Calculated properties

PBE+U gives CdMnV2O6 in P21/m a net magnetic moment of 7.0 μB/formula unit.
rMS-RPBEl predicts that BiMnRb in P4/nmm, tetragonal (remark: not the ground state) has a net magnetic moment of 4.93 μB/formula unit.
DFT-HSE06 predicts that anti-Ruddlesden-Popper Na₄OI₂ has a net magnetic moment of 0.00 μB/formula unit.
r2SCAN+rVV10 predicts that Ca₃LiN in P6₃/mmc, hexagonal has a net magnetic moment of 0.00 μB/formula unit.
r2SCANh predicts that IrAg₃₂O₁₆N₁₅S₈ in P1, triclinic has a net magnetic moment of 0.00 μB/formula unit.
DFT-r2SCAN predicts that Ir₄YB₄ in P4₂/n, tetragonal has a net magnetic moment of 0.00 μB/formula unit.
DFT-r2SCAN predicts that Al₃Co₄Fe in P4/mmm, tetragonal (remark: the magnetic order is undecided) has a net magnetic moment of 5.4 μB/formula unit.
DFT-r2SCAN gives BiLi₃Br₆ in C2, monoclinic a net magnetic moment of 0.00 μB/formula unit.
r2SCAN+rVV10 gives K3CeBi2S6 in C2/m a net magnetic moment of 1.00 μB/formula unit.
DFT-PBE predicts that RuZrSr₂O₆ in P4/mmm, tetragonal (remark: another spin order may be lower) has a net magnetic moment of 2.00 μB/formula unit.
r2SCAN+rVV10 predicts that AmLiCs₂At₆ in Fm-3m, cubic has a net magnetic moment of 0.00 μB/formula unit.
LDA+U predicts that H₄FeO₂Br₂ in C2/m, monoclinic (remark: other calculations of this phase find no net moment) has a net magnetic moment of 4.00 μB/formula unit.
r2SCAN+rVV10 predicts that Ta₂Se₃ in R3m, rhombohedral has a net magnetic moment of 0.00 μB/formula unit.
DFT-PBEsol gives In₇HfV₇O₃₂C in Cm, monoclinic a net magnetic moment of 0.00 μB/formula unit.
DFT-r2SCAN predicts that ReCuBa₂O₆ in Fm-3m, cubic has a net magnetic moment of 0.00 μB/formula unit.
r2SCAN+D4 predicts that hexagonal GST has a net magnetic moment of 0.00 μB/formula unit.
DFT-r2SCAN gives Cu₆Y₄Rb₃O₄I₁₃ in Pmma, orthorhombic a net magnetic moment of 0.00 μB/formula unit.
r2SCAN+rVV10 predicts that OsRb₂CsCl₈ in P2/m, monoclinic has a net magnetic moment of 0.00 μB/formula unit.
DFT-PBEsol gives InPt₄Fe₃ in Pmmm, orthorhombic (remark: another spin order may be lower) a net magnetic moment of 9.77 μB/formula unit.
DFT-PBEsol predicts that Ag2MnSn in Fm-3m (remark: another spin order may be lower) has a net magnetic moment of 4.15 μB/formula unit.
PBEsol+SOC gives CoNdAsO in P4/nmm, tetragonal a net magnetic moment of 2.7 μB/formula unit.
DFT-r2SCAN gives Zn₂CdK₂GeTe₆ in C2/c, monoclinic a net magnetic moment of 0.00 μB/formula unit.
r2SCANh gives Ti₅Zn₂O₁₂ in R-3, rhombohedral a net magnetic moment of 0.00 μB/formula unit.
DFT-r2SCAN gives Au2InGaS4 in I-4 a net magnetic moment of 0.00 μB/formula unit.
DFT-r2SCAN predicts that Mn₂K₂Si₃O₉ in Pc, monoclinic has a net magnetic moment of 0.00 μB/formula unit.
SOGGA gives CoBaAsO₆ in P312, trigonal (remark: another spin order may be lower) a net magnetic moment of 2.00 μB/formula unit.
DFT-r2SCAN predicts that W₃Zr₂B₃ in P-3m1, trigonal has a net magnetic moment of 0.00 μB/formula unit.
DFT-PBEsol predicts that Au₅Ni₄ in I4/mmm, tetragonal (remark: another spin order may be lower) has a net magnetic moment of 0.96 μB/formula unit.
r2SCAN+rVV10 predicts that BaCdSiS4 in Ama2 has a net magnetic moment of 0.00 μB/formula unit.
DFT-r2SCAN gives Pt₂V₂S₆TeSe in Cm, monoclinic (remark: another spin order may be lower) a net magnetic moment of 2.22 μB/formula unit.
r2SCAN+U gives Cu₂FeTi₃P₆O₂₄ in P1, triclinic a net magnetic moment of 6.00 μB/formula unit.
r2SCAN+rVV10 predicts that HfNbS4 in P2/m has a net magnetic moment of 0.00 μB/formula unit.